{"formula": "BaAcAgO₃", "sg": "Pmmn", "xc": "r2SCAN meta-GGA", "unit cell volume [Å³]": 232.6, "number of atoms in the cell": 12}
{"formula": "CrZnTe₂", "sg": "R3̄m", "xc": "MACE-MPA-0 (machine-learned potential)", "remark": "not the ground state", "unit cell volume (hexagonal axes, Z = 3) [Å³]": 285.3}
{"formula": "LaTa₂O₅N", "sg": "Pc", "xc": "r2SCAN meta-GGA", "unit cell volume (Z = 4) [Å³]": 472.3, "volume per atom [Å³]": 13.12}
{"formula": "Zr₂Ni₂GaSb", "sg": "I4̄2d", "xc": "DFT (PBEsol)", "unit cell volume [Å³]": 423.1, "number of formula units Z": 4}